Calculated properties

Within r2SCAN, Ba₅Sn₃ (001) (space group I4/mcm, no. 140) (top layer Sn, then 2 Ba) is found to have a workfunction of 3.83 eV. Within r2SCAN, Mg incorporated on the Zn site (Mg_Zn) in melt-quenched amorphous InGaZnO4 (mean over sites, Fermi level at the valence band's top, against hcp Mg and hcp Zn) (remark: the same calculation in HSE06 failed its lab check; a learned potential made the glass) is found to have a formation energy in charge state +1 of -2.49 eV and a formation energy in charge state 0 of -2.62 eV. BaCaSc₂F₁₀ (space group I4/mmm, no. 139) was studied in r2SCAN, where its number of electrons in occupied 5p states per Ba atom equals 5.9, its occupied Ba 5p band center relative to the valence band maximum equals -8.60 eV, its number of electrons in occupied 3d states per Sc atom equals 1.0, its occupied Sc 3d band center relative to the valence band maximum equals -2.36 eV, its number of electrons in occupied 2p states per F atom equals 5.7 and its occupied F 2p band center relative to the valence band maximum equals -1.54 eV. Na₄Pd₃PaO₈ (space group C2/m, no. 12) was studied in r2SCAN, where its saturation magnetization equals 0.055 T and its spin polarisation at the Fermi level equals -84 %. Within r2SCAN+U+rVV10, Cs₂VCl₅F (space group I4mm, no. 107) is found to have a magnetic moment per atom of 0.00 μB per atom. Within r2SCAN+rVV10, Hf₂AsS₂ (space group R3̄m, no. 166) is found to have a centre of gravity of the occupied S 3p states with respect to the Fermi energy of -4.06 eV. Within r2SCAN+rVV10, ZnBeTe₂ (space group Cm, no. 8) (T/K = 600) is found to have a cubic anharmonic force as a percentage of the harmonic force at classical thermal displacements of 28, a 4ph percentage of the scattering rate of heat-carrying modes of 19 and a tunnelling contribution as a percentage of thermal conductivity of 1. The 2p core orbital of sulfur in Ru₂SeS₃ (space group P2₁, no. 4) (reference: 2H-TaS2, in space group 194) was studied in r2SCAN, where its electron binding energy with the valence band edge E_v taken as zero equals 162.09 eV, its core-level binding energy shift equals 1.28 eV, its core-level binding energy shift due to initial-state effects equals 1.27 eV and its core-hole screening contribution to the binding energy shift equals 0.01 eV.